First-principles data

[r²SCAN+U+rVV10] silver molybdenum bromide Ag3MoBr8 in C222: formation energy relative to the convex hull = 22 meV atom⁻¹, electronic density of states at the Fermi level N(EF) = 0.58 per eV per atom, band value of the electronic specific heat coefficient = 16.4 mJ/(mol K²), crystal density = 5.30 g/cm³